| Formula | Symmetry | Method | Result |
|---|---|---|---|
| monoclinic Tm₂Rh₃Ge₅ | C2/c, No. 15 | DFT-r2SCAN | volume of the conventional unit cell 696.4 Å³; number of atoms in the cell 40; volume per atom 17.41 Å³ |
| GaAl3PSb2As | Pm | PET-OMat-S (machine-learned potential) | volume of the conventional unit cell (8 atoms) 207.2 Å³ |
| trigonal HfZr₂N₃ | P-3m1, No. 164 | DFT-PBEsol | volume of the conventional unit cell (Z = 2) 139.7 Å³; volume per atom 11.64 Å³ |
| tetragonal Dy₂ScInO | P4/mmm, No. 123 | SevenNet-l3i5 (machine-learned potential) | volume of the conventional unit cell (Z = 1) 103.9 Å³ |
| alpha-Ti | P63/mmc | GFN1-xTB (tight binding) | volume of the conventional unit cell 36.45 Å³; number of atoms in the cell 2 |
| cubic In₂NiAg | F-43m, No. 216 | DFT-r2SCAN | volume of the conventional unit cell 287.0 Å³; number of atoms in the cell 16; volume per atom 17.94 Å³ |
| Sc4YAlN6 | C2/m | DFT-PBE | volume of the conventional unit cell 279.0 Å³; number of formula units Z 2; volume per atom 11.63 Å³ |
| C28H10F8Se4 | P21/c | r2SCAN+D3(BJ) | volume of the conventional unit cell 1166 Å³; number of atoms in the cell 100 |
| orthorhombic CaOsO₃ | Cmcm, No. 63 | DFT-r2SCAN | volume of the conventional unit cell 227.2 Å³; number of formula units Z 4; volume per atom 11.36 Å³ |
| tetragonal Sc₂CoRh | P4/mmm, No. 123 | DFT-r2SCAN | volume of the conventional unit cell (4 atoms) 64.48 Å³; volume per atom 16.12 Å³ |
| K2NaVO8 | I-42m | LDA+U | volume of the conventional unit cell 290.4 Å³; number of formula units Z 2 |
| trigonal YAgSe₂ | P-3m1, No. 164 | DFT (LDA) | volume of the conventional unit cell (4 atoms) 88.33 Å³ |
| TaGeSi | P3212 | DFT-PBE | volume of the conventional unit cell 139.9 Å³; number of formula units Z 3; volume per atom 15.54 Å³ |
| tetragonal Sc₂HfSe₄ | I4/mmm, No. 139 | DFT-PBEsol | volume of the conventional unit cell 298.9 Å³; number of formula units Z 2 |
| tetragonal BaMgAl | I4/mmm, No. 139 | optB88-vdW | volume of the conventional unit cell (12 atoms) 377.5 Å³ |
| trigonal W₂S₃Te | P3m1, No. 156 | PBE+D3(BJ) | volume of the conventional unit cell 113.4 Å³; number of formula units Z 1 |